compound, space group, system, functional, remark, result
CaTaO2N, "Pmc21, no. 26", temp. 600 K, r2SCAN, -, frequency below which heat is carried (50%) 71 cm-1; frequency below which heat is carried (90%) 620 cm-1
K3SeBrF6, "P4/mbm, no. 127", -, r2SCAN shifted to the HSE06 gap, -, onset of direct absorption at 1 per μm 5.51 eV; computed onset above band gap 0.05 eV; onset of direct absorption at 10 per μm 5.56 eV; direct absorption at 589 nm 0.00 per μm; efficiency of an ideal solar cell 0.5 μm thick by direct absorption 0.0 %
Ga6P3AsSb2, "P3m1, no. 156", "Sb-site Ge (site 2 of 2), on 1 of 6 sublattice sites", r2SCAN, doubtful, net spin moment of the cell 0.250 μB; largest spin moment on one atom 0.036 μB
Na2PtH8, "C2/m, no. 12", -, HSE06, -, computed band gap 5.53 eV
NiAgAl2, "P4/mmm, no. 123", -, r2SCAN, -, field gradient Vzz (Al) 0.78 ×10²¹ V/m²; field gradient's asymmetry (Al) 0.00; quadrupole coupling size (Al) 2.75 MHz; highest NQR line (Al) 0.824 MHz
AlSBr, C2/m, -, PET-OMat-S+D3(BJ) (machine-learned potential), -, volume 25.4 Å³/atom
Mg2Cd3S4Te, R3m, -, PBEsol, -, formation energy -0.79 eV/atom
Mo4Co3, "P6/mmm, no. 191", -, SOGGA, -, density of states within about 0.4 eV of the Fermi level 1.101 states/eV per atom
2H-WSe2, P63/mmc, +3.6% shear strain between [11-20] and [1-100], GFN1-xTB (tight binding), -, lowest optical phonon at the zone centre (negative if imaginary) 21.88 cm⁻¹
Ti4MoN2, I4/mmm, spin-orbit: if heavy, r2SCAN with the coupling to phonons, -, "Sommerfeld coefficient γ in r2SCAN, with any correction for spin-orbit coupling 20.28 mJ/(mol K²)"
NbCoGe, "F-43m, no. 216", -, SevenNet-0 (machine-learned potential), -, formation energy -0.38 eV/atom
Ga5NP4, "I-4, no. 82", -, RS-DDH, -, computed smallest direct gap 2.162 eV
InGa4Al3Sb8, "R3m, no. 160", -, PET-OMat-S (machine-learned potential), -, shear modulus (Hill average) 26.65 GPa; Young's modulus (Hill average) 66.53 GPa; elastic constant C11 83.47 GPa; elastic constant C12 26.49 GPa; elastic constant C13 21.34 GPa; elastic constant C33 91.04 GPa
Al(001)/Si(001) contact with Pt substituted for Al at the interface, -, 1.69×10¹⁴ cm⁻², r2SCAN, an idealized interface; this method failed its lab check, electron barrier 0.61 eV; hole barrier 0.17 eV
PSe, "C2/m, no. 12", -, r2SCAN+rVV10, -, hole mass (at 19° from the normal to the ab plane) 0.47 m_e; hole mass (along b) 0.79 m_e; hole mass (at 19° from a) 1.5 m_e
BaMn2As2, "I4/mmm, no. 139", -, PBEsol, -, volume 20.9 Å³/atom
ReSn2S2Se4, "P3m1, no. 156", -, MS-B86bl, doubtful: it includes the strain energy of another functional's geometry, formation energy -0.08 eV/atom
LuGa3(110) slab, "Pm-3m, no. 221", -, r2SCAN, -, work function 4.10 eV
Hf3RhIr2, P4/mmm, -, r2SCAN, -, computed band gap with spin-orbit coupling 0.00 eV
tetragonal WSi2 (001) contact to hexagonal CdSe (11-20), -, -, r2SCAN+rVV10 with HSE06 band edges, this method failed a lab check: a barrier's change between two metals on one substrate, electron barrier 0.10 eV; hole barrier 1.36 eV
Sr2ZnPoO6, "C2/m, no. 12", -, r2SCAN, -, quadrupole coupling size (Zn) 1.46 MHz; highest NQR line (Zn) 0.437 MHz; field gradient Vzz (Po) -1.59 ×10²¹ V/m²; field gradient's asymmetry (Po) 0.70
TlEuW2O8, C2/c, -, r2SCAN, -, formation energy -2.44 eV/atom
Mg2Al2S3Te2, "P-3m1, no. 164", -, optB86b-vdW, -, formation energy -1.09 eV/atom
Ag2InBS4, "I-4, no. 82", -, r2SCAN, -, "electrons per atom (filled shells, S 3p) 4.6; band centre from the valence band top (filled shells, S 3p) -3.36 eV"
Sc3ZnAl2, "P4/mmm, no. 123", (110)-plane biaxial strain: +1.5%, r2SCAN, -, strain normal to the (110) plane -0.579 %
RbCaCuCl4, "P21/m, no. 11", -, r2SCAN+rVV10, -, nearest neighbours (Cu–Cl) 2.25 Å; nearest neighbours (Ca–Cl) 2.69 Å; nearest neighbours (Rb–Cl) 3.10 Å
VCr4Ir5, P4/mmm, -, r2SCAN, -, density of states within about 0.4 eV of the Fermi level 0.952 states/eV per atom
MgSnAsP, "Cc, no. 9", -, r2SCAN+rVV10, -, nearest neighbours (Sn–P) 2.52 Å; nearest neighbours (Mg–P) 2.54 Å; nearest neighbours (Sn–As) 2.60 Å
PtZn2Ga, "P63/mmc, no. 194", -, r2SCAN, -, mean Bader charge (Pt) -1.42 e; mean Bader charge (Zn) 0.43 e; mean Bader charge (Ga) 0.56 e
RbLiMo3O10, "Pnma, no. 62", -, r2SCAN, -, formation energy -2.20 eV/atom
chalcopyrite AgGaSe2, -, -, r2SCAN and r2SCAN+rVV10, signs depend on the cell's orientation, Pockels coefficient (r41) -3.80 pm/V; Pockels coefficient (r63) -3.46 pm/V
Ag2BaSrSb2, "P-4m2, no. 115", -, r2SCAN, -, formation energy -0.61 eV/atom